Simulation summary

Crystal  Symmetry  Method  Acoustic-phonon share of the inverse hole mobility 1/μ_h (nearest 5%) [%]  Hole momentum relaxation time [fs]  μ_p ∥ c (uniaxial crystal) [cm²/Vs]  Mobility of holes along the most favourable axis, computed using full matrix elements [cm²/Vs]  Magnitude of the thermoelectric power α for hole doping of 10¹⁸ cm⁻³ within that model [uV/K]  Hole density-of-states effective mass (HSE06 bands) [m_0]
CsErS2  R-3m  PBEsol, with HSE06's band energies  0.00  8  4  21  520  1.79